Task: estimate the r²SCAN+D3(BJ)-ATM result for tetragonal SrTiO₃ (strontium titanate) [P4mm].
Answer: unit-cell volume (Z = 1) 59.34 Å³

Task: estimate the LDA result for hcp Re [P63/mmc].
Answer: conventional cell volume (2 atoms) 28.69 Å³ and volume per atom 14.34 Å³

Task: estimate the rev-vdW-DF2 result for trigonal VSnS₂Se₂ [P3m1].
Answer: volume of the conventional unit cell 130.7 Å³, number of formula units Z 1 and volume per atom 21.78 Å³

Q: What does PBE give for hexagonal ZnS (zinc sulfide) [P6₃/mmc]?
A: The cell volume V is 67.19 Å³ and the number of formula units Z is 2.

Task: estimate the r2SCAN result for hexagonal ScTiZn₆ [P-6m2].
Answer: cell volume V 121.4 Å³, number of atoms in the cell 8 and volume per atom 15.18 Å³

Q: What does r²SCAN+rVV10 give for Cs2KPaS4 [P2/m]?
A: The cell volume is 255.4 Å³, the number of formula units Z is 1 and the volume per atom is 31.92 Å³.

Q: What does LDA give for monoclinic SbN₂Se₂ [C2/m]?
A: The conventional cell volume is 237.1 Å³ and the number of formula units Z is 2.

Task: estimate the MACE-MPA-0 (machine-learned potential) result for rutile germanium dioxide [P4₂/mnm].
Answer: unit cell volume (Z = 2) 58.37 Å³